First-principles data

Compound, Space group, System, Method, Result
Ca5ZnO6, No. 12, element: Zn, "r2SCAN, harmonic", "upper-to-lower edge frequency ratio of the lowest phonon band gap (r2SCAN, 1 if no gap) 1; zero-point energy (ZPE) calculated with r2SCAN 53.0 meV per atom; vibrational contribution to the entropy at 298 K using the r²SCAN functional 266 J/(mol K); average vibrational frequency of Zn (r2SCAN) 98 cm⁻¹; zinc mean force constant ⟨F⟩ calculated with r2SCAN 61 N/m; r2SCAN rms vibrational amplitude of Zn per Cartesian direction at 0 K 0.0591 angstrom"
delafossite LaCuO2, No. 166, -, "r2SCAN, harmonic", "upper-to-lower edge frequency ratio of the lowest phonon band gap (r2SCAN, 1 if no gap) 1.37; zero-point energy (ZPE) calculated with r2SCAN 49.9 meV per atom; vibrational contribution to the entropy at 298 K using the r²SCAN functional 110.8 J/(mol K)"
Tl2CdSiTe4, No. 121, element: Tl, "r2SCAN+rVV10, harmonic", "upper-to-lower edge frequency ratio of the lowest phonon band gap (r2SCAN, 1 if no gap) 1.12; zero-point energy (ZPE) calculated with r2SCAN 19.7 meV per atom; vibrational contribution to the entropy at 298 K using the r²SCAN functional 404.0 J/(mol K); average vibrational frequency of Tl (r2SCAN) 38 cm⁻¹; thallium mean force constant ⟨F⟩ calculated with r2SCAN 21 N/m; r2SCAN rms vibrational amplitude of Tl per Cartesian direction at 0 K 0.0513 angstrom"
YB12, Fm-3m, -, "r2SCAN+rVV10, harmonic", "upper-to-lower edge frequency ratio of the lowest phonon band gap (r2SCAN, 1 if no gap) 1.03; zero-point energy (ZPE) calculated with r2SCAN 117.3 meV per atom; vibrational contribution to the entropy at 298 K using the r²SCAN functional 108 J/(mol K)"
AgZn3AuO5, No. 8, -, "r2SCAN, harmonic", "upper-to-lower edge frequency ratio of the lowest phonon band gap (r2SCAN, 1 if no gap) 1.15; zero-point energy (ZPE) calculated with r2SCAN 57.4 meV per atom; vibrational contribution to the entropy at 298 K using the r²SCAN functional 245 J/(mol K)"
Li13Cr3Mn2Si10HF10, P4/mmm, -, "r2SCAN, harmonic", "upper-to-lower edge frequency ratio of the lowest phonon band gap (r2SCAN, 1 if no gap) 1.01; zero-point energy (ZPE) calculated with r2SCAN 60.9 meV per atom; vibrational contribution to the entropy at 298 K using the r²SCAN functional 725 J/(mol K); volumetric heat capacity at 298 K in the harmonic approximation (r2SCAN) 3.35 MJ/(m³·K)"
La6Sn3O2, I4/mmm, -, "r2SCAN+rVV10, harmonic", "upper-to-lower edge frequency ratio of the lowest phonon band gap (r2SCAN, 1 if no gap) 1.42; zero-point energy (ZPE) calculated with r2SCAN 24.8 meV per atom; vibrational contribution to the entropy at 298 K using the r²SCAN functional 446 J/(mol K)"
Mo2SbS2, No. 11, -, "r2SCAN, harmonic", "upper-to-lower edge frequency ratio of the lowest phonon band gap (r2SCAN, 1 if no gap) 1.27; zero-point energy (ZPE) calculated with r2SCAN 43.9 meV per atom; vibrational contribution to the entropy at 298 K using the r²SCAN functional 134.5 J/(mol K)"